{"compound": "Dy2ZrS5", "space_group": "Pnma", "method": "DFT-r2SCAN", "remark": "4f levels left out", "distance to the convex hull [meV/atom]": 0.0, "density [g cm⁻³]": 5.90}